1. Sr2YRuO6 (strontium yttrium ruthenate) [P4/mmm]: GGA-PBEsol ΔE_f -2.3 eV/atom
2. CsCl-type LuHg: r2SCAN meta-GGA phonon energy at 50% accumulation of the 77 K electrical resistivity 6.4 meV
3. Y2O2Te [Fddd]: r2SCAN meta-GGA electron effective mass m* 0.77 m_0
4. Fm-3m Al(111) on R-3m LaCuO2(11-20), fit 4: r2SCAN+rVV10 with HSE06 band edges (remark: this method failed a lab check: a barrier's change between two metals on one substrate) Schottky barrier to the conduction band 1.17 eV, Schottky barrier to the valence band 2.64 eV
5. Ba4BiPO [I4mm]: r2SCAN+rVV10 and r2SCAN position of the strongest Raman peak 72 cm⁻¹, area percentage of the strongest Raman peak 37, Raman scattering efficiency of the most intense mode 1400 ×10⁻⁹ per cm per sr, spectrally integrated Raman efficiency (all bands) 3600 ×10⁻⁹ per cm per sr, Tr(ε_∞)/3 8.02
6. Rb2PdOSe [Imm2]: BLYP volume per atom 27 Å3/atom
7. ZnTe(110)/PdSe2(001) interface: r2SCAN+rVV10 with HSE06 band edges hole barrier from ZnTe into PdSe2 -0.42 eV
8. In3AlAs2Bi2 [P3m1]: vdW-DF-cx (remark: doubtful: it includes the strain energy of another functional's geometry) ΔE_f 0.0 eV/atom
9. Ni15Al4Sn [P4/mmm]: r2SCAN meta-GGA density of states at the Fermi level 0.55 per eV per atom
10. Y10Ga3Si3 [P-62m]: r2SCAN meta-GGA volume per atom 26 Å3/atom
11. C18H14N4O2 [P-1]: r2SCAN+rVV10 valence-band separation E_v1 − E_v2 0.54 eV
12. C22H24CuN6O10 [P-1]: r2SCAN+rVV10 elastic shear modulus 5.7 GPa, Young's modulus 15.6 GPa, Poisson ratio 0.36, ρ_calc 1.68 g/cm3, bulk modulus −V(∂P/∂V) 17.5 GPa, universal anisotropic index 3.4